We ran r²SCAN+rVV10 shifted to the HSE06 gap on C9H5O5Re [P-1, triclinic] and found that its long-wavelength index of refraction is 1.89, its high-frequency dielectric constant is 3.57, its refractive index at 589 nm is 1.95, its optical birefringence (λ → ∞) is 0.071, its optical birefringence at 589 nm is 0.082 and its V-number is 21.

When Ge2Te3 [R-3, rhombohedral] (temperature: 600, bands: hse06, carriers: electrons, doping: 19) is calculated with phonons at Γ and the response to a field (r²SCAN+rVV10), the static relative permittivity supplied to AMSET is 12.2 and the effective PO phonon energy ħω_PO is 22 meV.